PdAg5CdIn [P4/mmm, no. 123] by PBEsol, quasi-harmonic to first order, at constant pressure, with the electrons' part, if any => heat capacity at constant pressure at 300 K by PBEsol 204.8 J/(mol K)
Tb3Rh4In [P4/mmm, no. 123] by a learned potential, quasi-harmonic to first order, at constant pressure, on a structure that the potential relaxed and DFT didn't => constant-pressure heat capacity at room temperature from a machine-learning potential 197.6 J/(mol K)